Calculated properties

DFT (LDA) predicts that neutral V_Pb (site 1 of 3) in Pb₃SSe₃Sn in Pmm2 (pure-element reservoirs, 32-atom supercell) (remark: doubtful) has an energy of formation of 1.6 eV.
DFT (PBEsol) predicts that neutral V_Ge in Ge₂Ta in P3₁12 (supercell size: 27 atoms, chemical potential limit: Ge-rich) has an energy of formation of 1.6 eV.
DFT (r2SCAN) predicts that neutral V_Se (site 2 of 2) in AsBi₃Se₂ in C2/c (pure-element reservoirs, 36-atom supercell) (remark: doubtful: the cells may differ in a second way, such as a distortion that only some of them made, so their differences needn't come from the stated change) has an energy of formation of -0.5 eV.
DFT (PBEsol) gives a neutral Ga-on-P antisite (site 4 of 4) in GaAl6P4As3 in R3m (42-atom cell, from the pure elements) an energy of formation of 3.4 eV.
SevenNet-l3i5 (machine-learned potential) gives neutral V_Ac in AcO₃Sc in R-3c (pure-element reservoirs, 40-atom supercell) an energy of formation of 9.7 eV.
PET-MAD-S 1.6 (machine-learned potential) gives neutral V_Tl (site 1 of 2) in I₄Tl₂Zn in P2₁ (pure-element reservoirs, 28-atom supercell) an energy of formation of 1.8 eV.
GAM gives a neutral F interstitial in MnO2 in Fd-3m (24-atom cell, O-rich) (remark: not the ground state; doubtful: it includes the strain energy of another functional's geometry) an energy of formation of 2.0 eV.
DFT (PBEsol) predicts that neutral V_Zn in ordered Mg₀.₇₅Zn₀.₂₅Pt in I4/mmm (pure-element reservoirs, 32-atom supercell) (remark: doubtful) has an energy of formation of 2.1 eV.
DFT (PBEsol) gives neutral V_Co (site 2 of 4) in Co₈NiZr₃ in Cm (pure-element reservoirs, 36-atom supercell) (remark: doubtful: it relaxed to a cell whose proportions differ from the given one's by over 8%) an energy of formation of 2.0 eV.
r²SCAN+SOC gives a neutral Cu-on-Al antisite (14-fold site) in IrCuAl2 in Cmme (32-atom cell, from the pure elements) an energy of formation of 1.5 eV.
DFT (r2SCAN) predicts that neutral v_Ca (site 2 of 3) in Ca₅O₆V in C2/m (pure-element reservoirs, 36-atom supercell) (remark: not the ground state) has an energy of formation of 2.8 eV.
DFT (PBEsol) predicts that neutral V_Ba (site 2 of 2) in AuBa₂Si in R3m (pure-element reservoirs, 28-atom supercell) has an energy of formation of 2.0 eV.
DFT (LDA) gives neutral Ga_Nb in GaNb₂Zn₃ in R-3m (pure-element reservoirs, 24-atom supercell) (remark: doubtful: it includes the strain energy of another functional's geometry) an energy of formation of 1.7 eV.
DFT (PBEsol) gives neutral V_N (next to 6 La) in La₃N₃Ni₂P₂ in I4/mmm (pure-element reservoirs, 50-atom supercell) an energy of formation of 2.4 eV.
rev-vdW-DF2 gives neutral Rh_Sb (site 2 of 3) in AgRh₃Sb₄Sr₂ in P-4m2 (pure-element reservoirs, 30-atom supercell) (remark: doubtful: it includes the strain energy of another functional's geometry) an energy of formation of 0.6 eV.
DFT (r2SCAN) predicts that neutral V_Co (6-fold site) in Al₅Co₂ in P6₃/mmc (supercell size: 28 atoms, chemical potential limit: Co-rich) has an energy of formation of 1.5 eV.
DFT (PBEsol) gives neutral Nb_Al (next to 8 Al, 2 Mo, 1 Nb and 1 Ti) in Al₁₂Mo₂NbTi in I4/mmm (pure-element reservoirs, 32-atom supercell) an energy of formation of 1.5 eV.
hybrid DFT (HSE06) gives a neutral Si interstitial in Zr2Pt3PdSi4 in P-4m2 (40-atom cell, from the pure elements) (remark: doubtful: it includes the strain energy of another functional's geometry) an energy of formation of 3.4 eV.
DFT (r2SCAN) gives neutral v_V in PSiV in C2/m (V-rich chemical potentials) an energy of formation of 3.2 eV.
DFT (r2SCAN) predicts that neutral V_In in In₂Sr in P6₃/mmc (In-rich chemical potentials) has an energy of formation of 1.8 eV.
optPBE-vdW gives neutral V_S (site 3 of 4) in MgS₄Se₄Zn₇ in P3m1 (pure-element reservoirs, 48-atom supercell) (remark: doubtful: it includes the strain energy of another functional's geometry) an energy of formation of 3.4 eV.
TPSS predicts that neutral Mo_Zr (3-fold site) in CMoNZr in P3 (pure-element reservoirs, 36-atom supercell) (remark: doubtful: it includes the strain energy of another functional's geometry) has an energy of formation of 1.0 eV.
DFT (r2SCAN) gives neutral V_Si in Co₂SiTi in Fm-3m (Si-rich chemical potentials) (remark: ends as Co on Si's site beside a vacancy of Co) an energy of formation of 3.0 eV.
PET-OMat-S (machine-learned potential) gives neutral Sn_Te in In₂SnTe in I-42d (pure-element reservoirs, 32-atom supercell) an energy of formation of 1.4 eV.
DFT (r2SCAN) predicts that neutral V_O in trirutile CoO₆Ta₂ (O-rich chemical potentials) has an energy of formation of 6.1 eV.
PET-OMat-S (machine-learned potential) predicts that neutral V_K in GeH₃K in Pmn2₁ (pure-element reservoirs, 40-atom supercell) has an energy of formation of 1.8 eV.
PET-OMAD-S (machine-learned potential) predicts that a neutral Ge vacancy in Cu5Ge in R32 (24-atom cell, Cu-rich) has an energy of formation of 1.4 eV.
hybrid DFT (HSE06) gives neutral V_In in InMgSc₂ in Pmmm (pure-element reservoirs, 32-atom supercell) (remark: doubtful: it includes the strain energy of another functional's geometry) an energy of formation of 2.7 eV.
DFT (PBEsol) predicts that neutral V_Pt (site 3 of 4) in La₂MnPt₉ in P4/mmm (pure-element reservoirs, 24-atom supercell) has an energy of formation of 1.2 eV.
DFT (r2SCAN) gives neutral V_N in Ca₂N₈Si₅ in Cc (Wyckoff 4a, (x, y, z) = (0.49, 0.14, 0.93), N-rich chemical potentials) an energy of formation of 4.7 eV.
DFT (r2SCAN) gives neutral V_Nb in InNbO₈Te₂ in Pca2₁ (Nb-rich chemical potentials) an energy of formation of 14.1 eV.
DFT (r2SCAN) gives neutral V_Se in CsSe₃Te in P2₁/c (Se-rich chemical potentials) an energy of formation of 0.6 eV.